r2SCAN+D3(BJ) run on monoclinic InSb₅Se₄Te₅ (Cm), 2D form, 2 layers thick finished: cleavage energy = 0.30 J/m²
PET-OMat-S+D3(BJ) (machine-learned potential) run on monoclinic Pt₃SeS₅ (Cm), 2D form, 2 layers thick finished: cleavage energy = 0.64 J/m²
PET-OMAD-S+D3(BJ) (machine-learned potential) run on monoclinic In₂Ga₄Te₅Se (Cm), 2D form, 1L nanosheet finished: cleavage energy = 0.50 J/m²
rVV10 run on monoclinic PdSnSe₃ (P2₁/m), 2D form, 1L nanosheet finished: cleavage energy = 0.45 J/m²